Computed values

At the r2SCAN+rVV10 with HSE06 band edges level, Co on V's site in alpha-V2O5 (Pmmn) (in the growth that favours it most) (remark: further charges may be stable) shows a formation energy E_f of the defect with charge -2 for a Fermi level at the top of the valence band of 8.61 eV.